compound & symmetry & system & method & remark & result \\
\hline
SrCaLaBiO$_{6}$ & #7 & at T = 300 K & r²SCAN & - & lattice thermal conductivity along the a axis 2.5 W/(m K); κ$_{ph}$ ∥ b 2.4 W/(m K); phonon thermal conductivity parallel to c 2.4 W/(m K) \\
Ba5SrTe6 & C2/m & at 600 K & r2SCAN+rVV10 & - & lattice thermal conductivity 2.8 W/(m K); lattice thermal conductivity κ$_{pure}$ of isotopically pure material 2.8 W/(m K); κ$_{ph}$ with boundary scattering for 100 nm grains 2.2 W/(m K); lattice thermal diffusivity 2.8 mm²/s; C$_{V}$ 0.98 MJ/(m³ K); anharmonic linewidth/frequency (heat-capacity-weighted, %) 2.5 \\
EuHfS$_{3}$ & #62 & at T = 600 K & r²SCAN & - & lattice thermal conductivity along the a axis 1.4 W/(m K); κ$_{ph}$ ∥ b 1.2 W/(m K); phonon thermal conductivity parallel to c 1.1 W/(m K) \\
ErAgW$_{2}$O$_{8}$ & #12 & at T = 300 K & r²SCAN & - & lattice thermal conductivity along the a axis 1.4 W/(m K); κ$_{ph}$ ∥ b 1.4 W/(m K); phonon thermal conductivity parallel to c 1.3 W/(m K) \\
LaGa3(BO3)4 & R32 & at 300 K & r²SCAN & - & lattice thermal conductivity 5.4 W/(m K); lattice thermal conductivity κ$_{pure}$ of isotopically pure material 5.5 W/(m K); κ$_{ph}$ with boundary scattering for 100 nm grains 4.3 W/(m K); lattice thermal diffusivity 2.1 mm²/s; C$_{V}$ 2.63 MJ/(m³ K); anharmonic linewidth/frequency (heat-capacity-weighted, %) 1.8 \\
Ti(TeO3)2 & P21/c & at 300 K & r²SCAN & - & lattice thermal conductivity 1.5 W/(m K); lattice thermal conductivity κ$_{pure}$ of isotopically pure material 1.5 W/(m K); κ$_{ph}$ with boundary scattering for 100 nm grains 1.3 W/(m K); lattice thermal diffusivity 0.73 mm²/s; C$_{V}$ 2.07 MJ/(m³ K); anharmonic linewidth/frequency (heat-capacity-weighted, %) 4.8 \\
NaLaCoWO$_{6}$ & #4 & at T = 300 K & r2SCAN+U & - & lattice thermal conductivity 2.9 W/(m K); lattice thermal conductivity κ$_{pure}$ of isotopically pure material 2.9 W/(m K); κ$_{ph}$ with boundary scattering for 100 nm grains 2.2 W/(m K); lattice thermal diffusivity 1.1 mm²/s; C$_{V}$ 2.73 MJ/(m³ K); anharmonic linewidth/frequency (heat-capacity-weighted, %) 3.1 \\
GaRuSbO$_{6}$ & #102 & at T = 600 K & r²SCAN & - & lattice thermal conductivity along the a axis 12 W/(m K); κ$_{ph}$ ∥ b 12 W/(m K); phonon thermal conductivity parallel to c 15 W/(m K) \\
orthorhombic BeSiN2 & Pna21 & at 600 K & r²SCAN & - & lattice thermal conductivity 53 W/(m K); lattice thermal conductivity κ$_{pure}$ of isotopically pure material 53 W/(m K); κ$_{ph}$ with boundary scattering for 100 nm grains 33 W/(m K); lattice thermal diffusivity 13 mm²/s; C$_{V}$ 4.07 MJ/(m³ K); anharmonic linewidth/frequency (heat-capacity-weighted, %) 0.49 \\
Ba$_{3}$Te$_{2}$S & #164 & at T = 600 K & r2SCAN+rVV10 & - & lattice thermal conductivity 1.6 W/(m K); lattice thermal conductivity κ$_{pure}$ of isotopically pure material 1.6 W/(m K); κ$_{ph}$ with boundary scattering for 100 nm grains 1.3 W/(m K); lattice thermal diffusivity 1.5 mm²/s; C$_{V}$ 1.05 MJ/(m³ K); anharmonic linewidth/frequency (heat-capacity-weighted, %) 4.3 \\
Cs$_{4}$Pa$_{3}$O$_{10}$ & #139 & at T = 600 K & r²SCAN & metallic, and in good metals electrons carry most of the heat; the lattice part leaves out scattering by electrons, so may be too high & lattice thermal conductivity 1.7 W/(m K); lattice thermal conductivity κ$_{pure}$ of isotopically pure material 1.7 W/(m K); κ$_{ph}$ with boundary scattering for 100 nm grains 1.5 W/(m K); lattice thermal diffusivity 0.80 mm²/s; C$_{V}$ 2.11 MJ/(m³ K); anharmonic linewidth/frequency (heat-capacity-weighted, %) 6.8 \\
ordered CuGaTe$_{0.5}$S$_{1.5}$ & #5 & at T = 600 K & r²SCAN & - & lattice thermal conductivity along the a axis 3.8 W/(m K); κ$_{ph}$ ∥ b 3.1 W/(m K); phonon thermal conductivity parallel to c 3.6 W/(m K) \\
GaCrMoO$_{6}$ & #102 & at T = 300 K & r2SCAN+U & - & lattice thermal conductivity 8.7 W/(m K); lattice thermal conductivity κ$_{pure}$ of isotopically pure material 8.8 W/(m K); κ$_{ph}$ with boundary scattering for 100 nm grains 5.8 W/(m K); lattice thermal diffusivity 2.9 mm²/s; C$_{V}$ 2.94 MJ/(m³ K); anharmonic linewidth/frequency (heat-capacity-weighted, %) 2.3 \\
Rb$_{2}$CaP$_{2}$O$_{6}$ & #166 & at T = 300 K & r²SCAN & - & lattice thermal conductivity 2.3 W/(m K); lattice thermal conductivity κ$_{pure}$ of isotopically pure material 2.3 W/(m K); κ$_{ph}$ with boundary scattering for 100 nm grains 2.0 W/(m K); lattice thermal diffusivity 1.2 mm²/s; C$_{V}$ 1.96 MJ/(m³ K); anharmonic linewidth/frequency (heat-capacity-weighted, %) 2.8 \\
ordered Sr$_{0.5}$Ca$_{0.5}$Y$_{2}$S$_{4}$ & #160 & at T = 300 K & r2SCAN+rVV10 & - & lattice thermal conductivity along the a axis 4.0 W/(m K); κ$_{ph}$ ∥ b 4.0 W/(m K); phonon thermal conductivity parallel to c 4.2 W/(m K) \\
Mg$_{2}$MnNb$_{2}$O$_{8}$ & #15 & at T = 600 K & r2SCAN+U & - & lattice thermal conductivity 2.8 W/(m K); lattice thermal conductivity κ$_{pure}$ of isotopically pure material 2.8 W/(m K); κ$_{ph}$ with boundary scattering for 100 nm grains 2.5 W/(m K); lattice thermal diffusivity 0.83 mm²/s; C$_{V}$ 3.35 MJ/(m³ K); anharmonic linewidth/frequency (heat-capacity-weighted, %) 4.2 \\
AgCrHfS$_{4}$ & #74 & at T = 300 K & r²SCAN & - & lattice thermal conductivity 3.1 W/(m K); lattice thermal conductivity κ$_{pure}$ of isotopically pure material 3.1 W/(m K); κ$_{ph}$ with boundary scattering for 100 nm grains 2.0 W/(m K); lattice thermal diffusivity 1.7 mm²/s; C$_{V}$ 1.84 MJ/(m³ K); anharmonic linewidth/frequency (heat-capacity-weighted, %) 2.4 \\
Zr$_{3}$Pt$_{4}$Sb$_{4}$ & #121 & at T = 300 K & r²SCAN & - & lattice thermal conductivity 8.0 W/(m K); lattice thermal conductivity κ$_{pure}$ of isotopically pure material 8.0 W/(m K); κ$_{ph}$ with boundary scattering for 100 nm grains 4.0 W/(m K); lattice thermal diffusivity 4.7 mm²/s; C$_{V}$ 1.71 MJ/(m³ K); anharmonic linewidth/frequency (heat-capacity-weighted, %) 0.51 \\
Mg3ZnO4 & Cm & at 600 K & r²SCAN & - & lattice thermal conductivity 16 W/(m K); lattice thermal conductivity κ$_{pure}$ of isotopically pure material 16 W/(m K); κ$_{ph}$ with boundary scattering for 100 nm grains 11 W/(m K); lattice thermal diffusivity 4.9 mm²/s; C$_{V}$ 3.24 MJ/(m³ K); anharmonic linewidth/frequency (heat-capacity-weighted, %) 1.6 \\
CuZn(OH)$_{3}$Cl & #11 & at T = 300 K & r2SCAN+rVV10 & - & lattice thermal conductivity 4.1 W/(m K); lattice thermal conductivity κ$_{pure}$ of isotopically pure material 4.1 W/(m K); κ$_{ph}$ with boundary scattering for 100 nm grains 2.9 W/(m K); lattice thermal diffusivity 1.7 mm²/s; C$_{V}$ 2.45 MJ/(m³ K) \\
Cs3Sr2USe6 & #12 & at 300 K & r2SCAN+rVV10 & - & lattice thermal conductivity 1.3 W/(m K); lattice thermal conductivity κ$_{pure}$ of isotopically pure material 1.3 W/(m K); κ$_{ph}$ with boundary scattering for 100 nm grains 1.0 W/(m K); lattice thermal diffusivity 1.2 mm²/s; C$_{V}$ 1.16 MJ/(m³ K); anharmonic linewidth/frequency (heat-capacity-weighted, %) 1.7 \\
Sr$_{2}$Al$_{6}$O$_{11}$ & #58 & at T = 600 K & r²SCAN & - & lattice thermal conductivity along the a axis 2.4 W/(m K); κ$_{ph}$ ∥ b 1.6 W/(m K); phonon thermal conductivity parallel to c 2.6 W/(m K) \\
Cs2NaYSb2 & #72 & at 300 K & r2SCAN+rVV10 & - & lattice thermal conductivity along the a axis 1.2 W/(m K); κ$_{ph}$ ∥ b 0.72 W/(m K); phonon thermal conductivity parallel to c 1.5 W/(m K) \\
Ca$_{2}$MgSbAs & #36 & at T = 600 K & r2SCAN+rVV10 & - & lattice thermal conductivity 1.5 W/(m K); lattice thermal conductivity κ$_{pure}$ of isotopically pure material 1.5 W/(m K); κ$_{ph}$ with boundary scattering for 100 nm grains 1.2 W/(m K); lattice thermal diffusivity 1.0 mm²/s; C$_{V}$ 1.48 MJ/(m³ K); anharmonic linewidth/frequency (heat-capacity-weighted, %) 2.9 \\
cerium thioborate (CeBS$_{3}$) & #33 & at T = 600 K & r²SCAN & - & lattice thermal conductivity along the a axis 0.60 W/(m K); κ$_{ph}$ ∥ b 0.70 W/(m K); phonon thermal conductivity parallel to c 1.0 W/(m K) \\
LaHBr2 & P63/mmc & at 600 K & r2SCAN+rVV10 & - & lattice thermal conductivity along the a axis 3.9 W/(m K); κ$_{ph}$ ∥ b 3.9 W/(m K); phonon thermal conductivity parallel to c 0.56 W/(m K) \\
baddeleyite-type scandium oxyfluoride & - & at T = 300 K & r²SCAN & - & lattice thermal conductivity along the a axis 6.5 W/(m K); κ$_{ph}$ ∥ b 8.2 W/(m K); phonon thermal conductivity parallel to c 9.2 W/(m K) \\
Fe2P-type barium chloride & - & at T = 300 K & r2SCAN+rVV10 & - & lattice thermal conductivity 0.83 W/(m K); lattice thermal conductivity κ$_{pure}$ of isotopically pure material 0.84 W/(m K); κ$_{ph}$ with boundary scattering for 100 nm grains 0.70 W/(m K); lattice thermal diffusivity 0.60 mm²/s; C$_{V}$ 1.39 MJ/(m³ K); anharmonic linewidth/frequency (heat-capacity-weighted, %) 5.4 \\
Na$_{4}$UO$_{5}$ & #87 & at T = 600 K & r²SCAN & - & lattice thermal conductivity along the a axis 2.1 W/(m K); κ$_{ph}$ ∥ b 2.1 W/(m K); phonon thermal conductivity parallel to c 3.0 W/(m K) \\
dichromium pentoxide (Cr$_{2}$O$_{5}$) & #59 & at T = 300 K & r2SCAN+U+rVV10 & - & lattice thermal conductivity 5.9 W/(m K); lattice thermal conductivity κ$_{pure}$ of isotopically pure material 6.0 W/(m K); κ$_{ph}$ with boundary scattering for 100 nm grains 4.4 W/(m K); lattice thermal diffusivity 2.6 mm²/s; C$_{V}$ 2.28 MJ/(m³ K); anharmonic linewidth/frequency (heat-capacity-weighted, %) 1.9 \\
Zn$_{2}$SiS$_{4}$ & #121 & at T = 300 K & r²SCAN & - & lattice thermal conductivity along the a axis 12 W/(m K); κ$_{ph}$ ∥ b 12 W/(m K); phonon thermal conductivity parallel to c 16 W/(m K) \\